r2SCANh predicts that L12 ScAl3 (space group Pm-3m) has an elastic stiffness c33 of 204 GPa, an elastic stiffness c44 of 83.3 GPa and an elastic stiffness c66 of 83.3 GPa.